| Compound | Symmetry | Theory | Resistivity times mean free path along worst axis [×10⁻¹⁶ Ω m²] |
|---|---|---|---|
| Li3AuGa2 | I4_1/amd, tetragonal | r2SCAN | 16.4 |
| Ca4InO5 | I4/m | r2SCAN | 797 |